Computed values

K₂Te₅ (Cmcm, #63) / r²SCAN+rVV10 / unit cell volume: 1028 Å³ / number of atoms in the cell: 28
potassium tetrabromopalladate (K₂PdBr₄) (P4/mmm, #123) / HSEsol / unit-cell volume (Z = 1): 233.9 Å³
Sr2AlTaO6 (P4/mmm) / MACE-MPA-0 (machine-learned potential) / unit cell volume (Z = 1): 124.5 Å³
Sr₂AgB₂S₆ (C2/m, #12) / PET-OMAD-S (machine-learned potential) / unit cell volume (Z = 2): 454.4 Å³
YScN2 (P4/mmm) / PW91 / unit-cell volume: 52.81 Å³ / number of formula units Z: 1 / volume per atom: 13.20 Å³
TiWRu₂ (P4/mmm, #123) / PBE / volume of the conventional unit cell (Z = 1): 59.11 Å³
potassium hexabromoselenate(IV) (K₂SeBr₆) (Fm3̄m, #225) / LDA / unit cell volume (36 atoms): 1044 Å³ / volume per atom: 29.01 Å³
LiNi₂Be (Fm3̄m, #225) / PBEsol / volume of the conventional unit cell (Z = 4): 148.2 Å³ / volume per atom: 9.260 Å³
ordered Hf₀.₅Zr₀.₅Ni₂Cu₃ (Immm, #71) / vdW-DF2 / conventional cell volume (24 atoms): 347.6 Å³ / volume per atom: 14.48 Å³
Mn₃Co₃Sn₂ (P4mm, #99) / PBEsol (remark: not the ground state) / cell volume V (Z = 1): 105.0 Å³ / volume per atom: 13.13 Å³
GaAlNAs (P3m1, #156) / PET-OMat-S (machine-learned potential) / cell volume V (4 atoms): 66.09 Å³ / volume per atom: 16.52 Å³
Pt5Al (P4/mmm) / r2SCAN / unit-cell volume: 89.59 Å³ / number of atoms in the cell: 6